monoclinic magnesium pyroborate; r2SCAN; frequency of the strongest IR mode: 1419 cm^-1; band strength A of the most intense IR absorption: 1680 km/mol; total infrared intensity: 6806 km/mol; largest ωLO among the polar modes: 1571 cm^-1
MnTiF6·6H2O (space group R-3, no. 148); r2SCAN+U+rVV10; average manganese spin moment with its induced spin polarisation included: 5 μ_B
Sc3IrIn3Si2 (space group P-62m, no. 189); r2SCAN; imaginary dielectric function ε2 (interband only) at 3 eV: 20; imaginary dielectric function ε2 (interband only) at 5 eV: 10
enargite-type copper thiophosphate; QSGW with the vertex; quasiparticle band gap from QSGW including vertex corrections: 2.38 eV; smallest direct gap in vertex-corrected quasiparticle self-consistent GW: 2.43 eV
Sc4Ga2N (space group I4/mmm); LDA; formation energy from the elements: -1.1 eV/atom
Ti3RuPd4 (space group P4/mmm); r2SCAN; colour parameter L*: 77; a* value: 2; CIE b*: -3; CIELAB chroma C*: 4
KHg2InSe4 (space group I222, no. 23); r2SCAN+rVV10 shifted to the HSE06 gap; long-wavelength refractive index: 2.51; ε∞: 6.32; n at 589 nm: 2.77; long-wavelength Δn: 0.516; Δn at 589 nm: 0.661; E_onset (direct absorption, α = 1/μm): 2.39 eV
Ti3Cu4Sn4 (space group Immm, no. 71); r2SCAN; avg. Bader charge (Ti): 1.24 e; avg. Bader charge (Cu): -0.34 e; avg. Bader charge (Sn): -0.59 e